Within r²SCAN+rVV10 with HSE06 band edges, an YH2(110)/Ba2ZrO4(110) Schottky contact (remark: this method failed a lab check: a barrier's change between two metals on one substrate) is found to have an electron barrier of 0.395 eV and a hole barrier of 4.21 eV.
TlSb4F13 [I-4] was studied in r²SCAN (remark: without LO-TO splitting), where its top optical phonon equals 577 cm⁻¹.
Within BEEF-vdW, lead replacing gallium in rhombohedral lanthanum gallate [R-3c] (1 in 8) is found to have a net spin moment of the cell of 0.999 μB and a largest spin moment on one atom of 0.255 μB.
Within HSE, In2SiSeS2 [C2/m] is found to have a calculated band gap of 1.37 eV.
Within r²SCAN, the Sc-Co-Au compound ScCo4Au [F-43m] is found to have a volume of 13.3 Å³ per atom.
Within GGA-PBEsol, B substituting for Ge (site 2 of 2) in Ge3N4 [P31c] (1 in 12) (remark: doubtful) is found to have a net spin moment of the cell of 0.500 μB and a largest spin moment on one atom of 0.110 μB.
potassium neptunium tantalum oxide (K2NpTa3O12) [R-3m] was studied in r²SCAN, where its field gradient Vzz (Ta) equals 27.9 ×10²¹ V/m², its field gradient's asymmetry (Ta) equals 0.07, its quadrupole coupling size (Ta) equals 2136 MHz and its highest NQR line (Ta) equals 457 MHz.
A (10-10) film of Sr3PdSn3Bi2 (about 14 Å thick (on the ordered crystal's own axes)) was studied in LDA+U (remark: doubtful), where its work function equals 3.23 eV.
Within r²SCAN, the Ba-Ag-Zn compound BaAg3Zn2 [Cmcm] is found to have a colour CIELAB (L*) of 86, a colour CIELAB (a*) of -1, a colour CIELAB (b*) of 4 and a colour CIELAB (C*) of 4.
cesium potassium oxide (CsKO) [R3m] was studied in r²SCAN+rVV10, where its distance to the next valence band equals 0.09 eV.
C10H12N4O5S [P1] was studied in r²SCAN+rVV10, where its mean Bader basin volume (C) equals 6.8 Å³, its mean Bader basin volume (H) equals 4.5 Å³, its mean Bader basin volume (O) equals 15.8 Å³, its mean Bader basin volume (N) equals 14.3 Å³ and its mean Bader basin volume (S) equals 25.3 Å³.
HgInAsSe [R3m] was studied in r²SCAN+rVV10, where its volume equals 28.5 Å³ per atom.
Within r²SCAN, the (001) surface of Ir2Sb5As [C2/m] is found to have a work function of 4.63 eV.
the La-Pt-Au compound La4Pt3Au5 [Pm] was studied in r²SCAN, where its elastic constant (C44) equals 33.0 GPa, its elastic constant (C55) equals 20.1 GPa, its elastic constant (C66) equals 34.3 GPa, its elastic constant (C15) equals 0.2 GPa, its elastic constant (C25) equals -0.7 GPa and its elastic constant (C35) equals 0.5 GPa.
TaNbW2C3 [R3m] was studied in WC (remark: doubtful: it includes the strain energy of another functional's geometry), where its energy of formation equals -0.28 eV per atom.
Within r²SCAN with HSE06 band edges, aluminum on the magnesium site in calcium ferrite-type magnesium aluminate [Pnma] is found to have a transition level above valence band (+1/0) of 5.83 eV, a transition level below conduction band (+1/0) of 1.30 eV, a transition level above valence band (0/-1) of 6.28 eV and a transition level below conduction band (0/-1) of 0.86 eV.